Computed values

Zr$_{2}$Pd$_{9}$Sb in P4/mmm | r2SCAN (remark: metallic, and in good metals electrons carry most of the heat) | bulk over shear modulus: 2.41 | longitudinal sound speed: 5.00 km/s | transverse sound speed: 2.58 km/s | mean sound speed: 2.89 km/s | Debye temperature: 341 K | minimum lattice thermal conductivity: 0.89 W/(m K)
K2NiF4-type Ca$_{2}$GeO$_{4}$, (1 1 0) surface plane | r2SCAN+rVV10 (remark: may be polar) | surface energy: 2.60 J/m²
Ag(111)/paratellurite-structured TeO$_{2}$(100) stack | r2SCAN+rVV10 | spacing: 2.53 Å
Y3Rh3Ga8 in Immm, (011) surface, ending in half a plane of Ga over Ga and Y | r2SCAN | work function: 4.29 eV
Li$_{4}$Ga in R$\bar{3}$m | r2SCAN | interband ε2 (3 eV): 6.8 | interband ε2 (5 eV): 2.9
CuAlS$_{2}$ in P$\bar{4}$m2, conduction electrons | HSE06 + spin-orbit coupling | highest power factor over relaxation time (with a coefficient of at least 100 microvolt per K, 300 K): 2.1 ×10¹⁰ W/(m K² s) | highest power factor over relaxation time (with a coefficient of at least 100 microvolt per K, 600 K): 20 ×10¹⁰ W/(m K² s)
TaNbPd2B2 in Amm2 | r2SCAN | electrons per atom (filled shells, Ta 5d): 3.8 | band centre from the Fermi level (filled shells, Ta 5d): -3.52 eV | electrons per atom (filled shells, Nb 4d): 4.0 | band centre from the Fermi level (filled shells, Nb 4d): -3.34 eV | electrons per atom (filled shells, Pd 4d): 9.2 | band centre from the Fermi level (filled shells, Pd 4d): -3.50 eV
K2MgMo2O8·2H2O in P-1 | r2SCAN | static dielectric constant: 5.7